Simulation summary

r2SCAN meta-GGA gives Rb2W3O9(TeO3) (P31c, no. 159) a bulk modulus of 57 GPa.
r2SCAN meta-GGA gives La2GaGe2 (C2/m, no. 12) a bulk modulus of 66 GPa.
r2SCAN meta-GGA gives Hf2ReCu (Fm-3m) a bulk modulus of 177 GPa.
r2SCAN meta-GGA gives Ni5Pt2 (C2/m, no. 12) a bulk modulus of 225 GPa.
PET-MAD-S 1.6 (machine-learned potential) gives CdZnGa4O8 (R3m) a bulk modulus of 180 GPa.
r2SCAN meta-GGA predicts that Sc3GeSe2 (Immm) has a bulk modulus of 84 GPa.
r2SCAN meta-GGA predicts that Ti2In2N (R-3m) has a bulk modulus of 114 GPa.
DFT (PBEsol) gives Zr2GaP (R-3m, no. 166) a bulk modulus of 124 GPa.
r2SCAN meta-GGA predicts that Ca2AgZn (Amm2, no. 38) has a bulk modulus of 36 GPa.
MACE-MPA-0 (machine-learned potential) gives ScNiZnAl (F-43m, no. 216) a bulk modulus of 106 GPa.
r2SCAN meta-GGA gives YbMn2Si2 (I4/mmm, no. 139) a bulk modulus of 79 GPa.
r²SCAN+rVV10 gives Ba4As2O (P2_1/m, no. 11) a bulk modulus of 27 GPa.
r²SCAN+U gives ordered Mg0.5Zn0.5Fe2O4 (R3m, no. 160) a bulk modulus of 183 GPa.
r2SCAN meta-GGA predicts that Ir3GaC (Pm-3m, no. 221) has a bulk modulus of 277 GPa.
r2SCAN meta-GGA gives FeB3 (P6_3/mmc, no. 194) a bulk modulus of 207 GPa.
PET-OMAD-S (machine-learned potential) gives LuRuZn4 (F-43m, no. 216) a bulk modulus of 130 GPa.
r2SCAN meta-GGA predicts that TiWC2 (R-3m, no. 166) has a bulk modulus of 324 GPa.
r²SCAN+rVV10 gives Sc3Cu4Si4 (Immm) a bulk modulus of 131 GPa.
DFT (PBEsol) predicts that Ga3PBi2 (P3m1, no. 156) has a bulk modulus of 49 GPa.
r2SCAN meta-GGA predicts that CaMnFeSi2 (I-4m2) has a bulk modulus of 85 GPa.
DFT (PBEsol) predicts that CdZn3SeTe2S (Pm) has a bulk modulus of 55 GPa.
HSE06 hybrid DFT gives TiGaAl2 (I4/mmm, no. 139) a bulk modulus of 115 GPa.
r2SCAN meta-GGA gives Ni2Be5 (P6/mmm, no. 191) a bulk modulus of 163 GPa.
r²SCAN+U+rVV10 gives NiMo2O7 (P-1, no. 2) a bulk modulus of 59 GPa.